When MnFe2Pt2Ni5 (P4/mmm) is calculated with MACE-MPA-0 (machine-learned potential), the average volume per atom is 12 Å^3/atom.

We ran r2SCAN+rVV10 on CdBaCl₄ (P4/nbm) and found that its average volume per atom is 29 Å^3/atom.